Calculated properties

Crystal & Symmetry & Case & experiment & Theory & Remark & Result \\
\hline
CuFeSe$_{3}$ & R$\bar{3}$, No. 148 & - & - & TASK & - & magnetic moment 0.00 μ_B/atom \\
Au$_{8}$Ag$_{4}$Si & Pmm2, No. 25 & - & - & r²SCAN & - & unscreened free-carrier plasma energy ħω_p 5.52 eV; minimum Drude plasma frequency over polarization directions 4.46 eV; −Re(ε)/Im(ε) at a wavelength of 633 nm 2.4; total solar absorptance of an opaque surface 21 %; T$_{vis}$ of a 10 nm film 45 %; spectral extent of optical hyperbolicity 0.00 eV \\
ZrSnSi2O8 & I-4 & -1.5% biaxial strain in the (001) plane & - & mBJ & doubtful & orientationally averaged effective hole mass (harmonic average) 2.078 m0 \\
ScMnSr$_{2}$Se$_{5}$ & Cmc2$_{1}$, No. 36 & - & - & r2SCAN+rVV10 & - & avg. Bader vol. (Sr) 19.0 Å^3; avg. Bader vol. (Mn) 13.2 Å^3; avg. Bader vol. (Sc) 11.0 Å^3; avg. Bader vol. (Se) 33.3 Å^3 \\
Cu$_{2}$ThP$_{2}$ & P$\bar{3}$m1, No. 164 & - & - & ensemble Monte Carlo (on r2SCAN's valleys corrected by HSE06) & - & percentage fall in electron velocity from its maximum on doubling the field 13 %; maximum electron drift velocity 0.98 10⁷ cm/s; applied field needed to bring electrons to 90% of their highest drift velocity 11 kV/cm; electron drift mobility in the field direction from Monte Carlo simulation 1300 cm² V⁻¹ s⁻¹; average electron energy at 100 kV/cm 0.347 eV; electron ⟨v⟩ over the first 50 nm travelled at F = 100 kV/cm 1.22 10⁷ cm/s \\
rocksalt EuTe & Fm$\bar{3}$m, No. 225 & - & optical gap = 2.0 eV (300 K, absorption edge, Eu 4f to 5d) & r2SCAN0 & - & theoretical energy gap 2.49 eV \\
MnTi(PO4)2 & R3 & - & - & r2SCAN+U & - & bulk elastic modulus 121 GPa \\
Al$_{3}$Cr$_{4}$V$_{2}$C$_{3}$ & C2/c, No. 15 & - & - & r²SCAN & - & highest spin moment in any atom-centred sphere 1.28 μ_B; energy of the most stable non-altermagnetic spin configuration with respect to the most stable altermagnetic one -41 meV per magnetic atom \\
β-Co$_{2}$SiO$_{4}$ & - & - & Co2SiO4 (γ (spinel), Fd-3m): bulk modulus = 210 GPa (isothermal) & r2SCAN+U & - & slope of E$_{g}$ versus pressure -11.4 meV/GPa; theoretical bandgap volume deformation potential α$_{V}$ 2.17 eV; theoretical a$_{V}$ (lowest direct gap) 2.23 eV; d(log moment)/d(log volume) 0.05; bulk modulus 190 GPa \\
ordered Mg$_{0.25}$Cd$_{0.25}$Zn$_{0.5}$Se & I$\bar{4}$2m, No. 121 & - & - & r²SCAN & - & electronic dielectric permittivity ε$_{el}$ (r2SCAN meta-GGA) 5.78 \\
IrYB$_{4}$ & Pbam, No. 55 & - & - & r²SCAN & - & average Bader charge of Y 1.82 e; average Bader charge of Ir -0.39 e; average Bader charge of B -0.36 e \\
AlAgCu & I4mm, No. 107 & - & - & r²SCAN & - & elastic stiffness constant C$_{11}$ 143 GPa; elastic stiffness constant C$_{12}$ 134 GPa; elastic stiffness constant C$_{13}$ 105 GPa; elastic stiffness constant C$_{33}$ 166 GPa; elastic stiffness constant C$_{44}$ 83.7 GPa; elastic stiffness constant C$_{66}$ 87.3 GPa \\
Li4SiSe4 & Cmcm & - & - & r²SCAN & - & effective mass of electrons 0.61 m0 \\
Y4GaC2S & P-6m2 & - & - & r²SCAN & - & avg. Bader vol. (Y) 15.2 Å^3; avg. Bader vol. (Ga) 35.2 Å^3; avg. Bader vol. (C) 20.6 Å^3; avg. Bader vol. (S) 26.4 Å^3 \\
Cr$_{4}$CuTlSe$_{8}$ & F$\bar{4}$3m, No. 216 & - & - & r²SCAN & - & theoretical SOC-corrected band gap 0.00 eV \\
Ga$_{2}$Zn$_{2}$Ba & I4/mmm, No. 139 & - & - & r²SCAN & - & real permittivity ε′ at 633 nm -10; imaginary dielectric function ε$_{2}$(633 nm) 13 \\